Crystal & Symmetry & Case & Theory & Remark & Zero-phonon transition energy for electron capture by the q = +1 defect [eV] & Relaxation energy E_rel (electron capture, initial charge +1) [eV] & Average phonon energy ⟨ħω⟩ for electron trapping at a defect of charge +1 [meV] & HR factor S, lower limit (e⁻ capture, charge state +1) & Classical activation energy for non-radiative electron capture by a centre of charge +1 [eV] & Eem (radiative e⁻ capture, initial charge +1) [eV] \\
\hline
matlockite-type SrClF & P4/nmm, No. 129 & Cl_F defect & r²SCAN with HSE06 band edges & further charges may be stable & 5.98 & 1.55 & 31 & 49.5 & 3.17 & 4.43 \\